Computed values

Crystal	Symmetry	Method	Result
Mg3(BO3)F3	P63/m	r2SCAN	unit cell volume (Z = 2) 207.4 Å³
Cs2Hg6S7	P42nm	BEEF-vdW	unit cell volume 903.9 Å³; number of formula units Z 2